r²SCAN+U predicts that Yb2CoIrO6 (ytterbium cobalt iridium oxide) (#12) has a spin polarisation at the Fermi level of -100 %. r2SCAN gives intermetallic RuRh7Pt4 (#164) a spin polarisation at the Fermi level of 9 %. r2SCAN gives BaNbS3 (barium niobium sulfide) (#221) a spin polarisation at the Fermi level of 4 %. r²SCAN+rVV10 gives In2ZrNb2S6 (R32) a spin polarisation at the Fermi level of -31 %.